According to r2SCAN, DyPdGa [Pnma] has an a-axis plasma energy of 4.2 eV, a ħω_p,b of 4.2 eV and a c-axis plasma frequency of 3.2 eV.
According to PBEsol + spin-orbit coupling, AlB2-type hafnium diboride [P6/mmm] has a Drude plasma frequency of 4.5 eV, a square root of the mean-square Fermi velocity of 0.93 ×10⁶ m/s, an Allen–Dynes logarithmically averaged phonon energy of 40 meV, a root-mean-square phonon energy ħω_2 weighted by electron–phonon coupling of 57 meV, a λ⟨ω²⟩ of 410 meV² and a phonon energy ħω where cumulative λ(ω) reaches λ/2 of 25 meV.
At the r2SCAN level, Ca3Pd2 [R-3] shows a Drude plasma frequency of 2.7 eV, a square root of the mean-square Fermi velocity of 0.44 ×10⁶ m/s, an Allen–Dynes logarithmically averaged phonon energy of 11 meV, a root-mean-square phonon energy ħω_2 weighted by electron–phonon coupling of 14 meV, a λ⟨ω²⟩ of 28 meV² and a phonon energy ħω where cumulative λ(ω) reaches λ/2 of 10 meV.
At the PBEsol level, Ba2ScO4 [I4/mmm] shows a spin-resolved plasma frequency (minority channel) of 1.6 eV, a minority-spin DOS at E_F of 0.86 per eV per atom, an electron-phonon mass enhancement parameter λ of minority-spin carriers of 0.85 and a minority-spin transport electron-phonon coupling constant of 0.83.
At the r2SCAN level, SrPt3P [P4/nmm] shows a Drude plasma frequency of 3.7 eV, a square root of the mean-square Fermi velocity of 0.47 ×10⁶ m/s, a total DOS at the Fermi level (both spins) of 0.43 per eV per atom, an electron–phonon coupling constant λ of 4.08, a transport e-ph coupling strength (λ_tr) of 2.95 and a phonon energy at 50% of the integrated transport EPC strength λ_tr of 2.9 meV.
At the r2SCAN level, V2B3 [Cmcm] shows a Drude plasma frequency of 4.6 eV, a square root of the mean-square Fermi velocity of 0.41 ×10⁶ m/s, an Allen–Dynes logarithmically averaged phonon energy of 42 meV, a root-mean-square phonon energy ħω_2 weighted by electron–phonon coupling of 50 meV, a λ⟨ω²⟩ of 800 meV² and a phonon energy ħω where cumulative λ(ω) reaches λ/2 of 37 meV.
According to r2SCAN, V4AuGaC2 [P-6m2] has an a-axis plasma energy of 3.8 eV and a c-axis plasma frequency of 2.2 eV.
According to PBEsol + spin-orbit coupling, BaRhPdSn2 [P4/nmm] has a Drude plasma frequency of 3.8 eV, a square root of the mean-square Fermi velocity of 0.53 ×10⁶ m/s, a total DOS at the Fermi level (both spins) of 0.47 per eV per atom, an electron–phonon coupling constant λ of 0.35, a transport e-ph coupling strength (λ_tr) of 0.35 and a phonon energy at 50% of the integrated transport EPC strength λ_tr of 9.5 meV.
According to PBEsol + spin-orbit coupling, YTe2 [P4/nmm] has a Drude plasma frequency of 4.7 eV, a square root of the mean-square Fermi velocity of 1.12 ×10⁶ m/s, a total DOS at the Fermi level (both spins) of 0.19 per eV per atom, an electron–phonon coupling constant λ of 0.45, a transport e-ph coupling strength (λ_tr) of 0.61 and a phonon energy at 50% of the integrated transport EPC strength λ_tr of 10 meV.
According to r2SCAN, Y4Rh9Ge5 [R-3m] has a Drude plasma frequency of 3.4 eV, a square root of the mean-square Fermi velocity of 0.39 ×10⁶ m/s, an Allen–Dynes logarithmically averaged phonon energy of 12 meV, a root-mean-square phonon energy ħω_2 weighted by electron–phonon coupling of 16 meV, a λ⟨ω²⟩ of 120 meV² and a phonon energy ħω where cumulative λ(ω) reaches λ/2 of 13 meV.
According to r2SCAN, La3Ga4Cl [I4/mcm] has an a-axis plasma energy of 2.5 eV and a c-axis plasma frequency of 2.8 eV.
According to r2SCAN, hafnium indium carbide MAX phase has a Drude plasma frequency of 4.2 eV, a square root of the mean-square Fermi velocity of 0.71 ×10⁶ m/s, a total DOS at the Fermi level (both spins) of 0.24 per eV per atom, an electron–phonon coupling constant λ of 0.17, a transport e-ph coupling strength (λ_tr) of 0.20 and a phonon energy at 50% of the integrated transport EPC strength λ_tr of 16 meV.
At the r2SCAN level, SrPdCd2 [Cmcm] shows a Drude plasma frequency of 4.6 eV, a square root of the mean-square Fermi velocity of 0.58 ×10⁶ m/s, a total DOS at the Fermi level (both spins) of 0.57 per eV per atom, an electron–phonon coupling constant λ of 0.43, a transport e-ph coupling strength (λ_tr) of 0.41 and a phonon energy at 50% of the integrated transport EPC strength λ_tr of 9.7 meV.
According to r2SCAN, BaPd2P2 [P4/mmm] has a Drude plasma frequency of 4.5 eV, a square root of the mean-square Fermi velocity of 0.90 ×10⁶ m/s, an Allen–Dynes logarithmically averaged phonon energy of 14 meV, a root-mean-square phonon energy ħω_2 weighted by electron–phonon coupling of 21 meV, a λ⟨ω²⟩ of 150 meV² and a phonon energy ħω where cumulative λ(ω) reaches λ/2 of 11 meV.
According to r2SCAN, La10Sn4O3 [I4/mmm] has a Drude plasma frequency of 3.2 eV, a square root of the mean-square Fermi velocity of 0.36 ×10⁶ m/s, an Allen–Dynes logarithmically averaged phonon energy of 11 meV, a root-mean-square phonon energy ħω_2 weighted by electron–phonon coupling of 15 meV, a λ⟨ω²⟩ of 160 meV² and a phonon energy ħω where cumulative λ(ω) reaches λ/2 of 10 meV.
According to r2SCAN, ThCoGa [P-62m] has an a-axis plasma energy of 2.8 eV and a c-axis plasma frequency of 3.8 eV.
According to r2SCAN, barium monogermanide (BaGe) [Cmcm] has a Drude plasma frequency of 1.8 eV, a square root of the mean-square Fermi velocity of 0.41 ×10⁶ m/s, an Allen–Dynes logarithmically averaged phonon energy of 10 meV, a root-mean-square phonon energy ħω_2 weighted by electron–phonon coupling of 13 meV, a λ⟨ω²⟩ of 29 meV² and a phonon energy ħω where cumulative λ(ω) reaches λ/2 of 11 meV.
According to r2SCAN, C14 Laves phase ZrTc2 has a Drude plasma frequency of 4.0 eV, a square root of the mean-square Fermi velocity of 0.34 ×10⁶ m/s, a total DOS at the Fermi level (both spins) of 0.86 per eV per atom, an electron–phonon coupling constant λ of 1.19, a transport e-ph coupling strength (λ_tr) of 1.21 and a phonon energy at 50% of the integrated transport EPC strength λ_tr of 15 meV.
At the PBEsol + spin-orbit coupling level, CoSbTe [Pmn21] shows a Drude plasma frequency of 2.3 eV, a square root of the mean-square Fermi velocity of 0.35 ×10⁶ m/s, a total DOS at the Fermi level (both spins) of 0.33 per eV per atom, an electron–phonon coupling constant λ of 0.10, a transport e-ph coupling strength (λ_tr) of 0.13 and a phonon energy at 50% of the integrated transport EPC strength λ_tr of 22 meV.
At the r2SCAN level, La6Mg23C [Fm-3m] shows a Drude plasma frequency of 1.8 eV, a square root of the mean-square Fermi velocity of 0.18 ×10⁶ m/s, a total DOS at the Fermi level (both spins) of 0.91 per eV per atom, an electron–phonon coupling constant λ of 0.56, a transport e-ph coupling strength (λ_tr) of 0.55 and a phonon energy at 50% of the integrated transport EPC strength λ_tr of 13 meV.
At the r2SCAN level, molybdenum boron carbide (Mo2BC) [Cmcm] (remark: Its bands change steeply within kT of the Fermi level, as in a semimetal, so the values depend strongly on where the functional puts the bands' edges) shows an a-axis plasma energy of 5.6 eV, a ħω_p,b of 3.2 eV and a c-axis plasma frequency of 5.5 eV.
At the r2SCAN level, TiW3 [Immm] shows an a-axis plasma energy of 6.3 eV, a ħω_p,b of 6.0 eV and a c-axis plasma frequency of 4.8 eV.
At the r2SCAN level, Zr5Ga3O [P63/mcm] shows a Drude plasma frequency of 2.4 eV, a square root of the mean-square Fermi velocity of 0.25 ×10⁶ m/s, a total DOS at the Fermi level (both spins) of 0.62 per eV per atom, an electron–phonon coupling constant λ of 0.83, a transport e-ph coupling strength (λ_tr) of 0.83 and a phonon energy at 50% of the integrated transport EPC strength λ_tr of 12 meV.
According to r2SCAN, LiTbCu2P2 [P-3m1] has a Drude plasma frequency of 2.0 eV, a square root of the mean-square Fermi velocity of 0.64 ×10⁶ m/s, a total DOS at the Fermi level (both spins) of 0.05 per eV per atom, an electron–phonon coupling constant λ of 0.12, a transport e-ph coupling strength (λ_tr) of 0.13 and a phonon energy at 50% of the integrated transport EPC strength λ_tr of 15 meV.